First-principles data

Crystal & Space group & Theory & Remark & Result \\
\hline
Sn(100)/AlGaAs₂(100) [zincblende (110)] interface & - & r2SCAN+rVV10 & this method failed a lab check: work of separation & W_sep 0.77 J m-2 \\
NiCoAl & Cmcm & DFT-PBEsol & - & lowest optical-branch frequency at the BZ center (negative for an imaginary mode) 74.73 cm^-1 \\
Al₂SeS₂ & C2/m & r2SCAN+rVV10 & - & G 20.3 GPa; modulus of elasticity 50.8 GPa; Poisson coefficient 0.25; ρ_calc 3.08 g/cm3; bulk modulus B 23.4 GPa; A^U 7.7 \\
Cs₃ZnBr₅ & I4/mcm & r2SCAN+rVV10 & - & average Cs Bader charge 0.85 e; average Zn Bader charge 1.01 e; average Br Bader charge -0.71 e \\
Pa2N2S & P-3m1 & DFT-HSE06 & - & maximum magnitude of the atomic-sphere moment μ(Pa) 0.37 μ_B \\
La₂Ir₃ZnAs₄ & P4̄m2 & DFT-r2SCAN & - & ε2^inter(0.5 eV) 45; ε2^inter(0.75 eV) 28; ε2^inter(1 eV) 20; ε2^inter(1.25 eV) 19; ε2^inter(1.5 eV) 15; ε2^inter(2 eV) 14 \\
Co2MnO5(OH) & P1 & DFT-HSE06 & - & computed minimum direct band gap 2.45 eV \\
SrGe6N8 & Imm2 & DFT-r2SCAN & signs depend on the cell's orientation & piezoelectric coefficient d15 -17.9 pC/N; piezoelectric coefficient d24 1.1 pC/N; piezoelectric coefficient d31 -5.6 pC/N; piezoelectric coefficient d32 2.7 pC/N; piezoelectric coefficient d33 -4.7 pC/N \\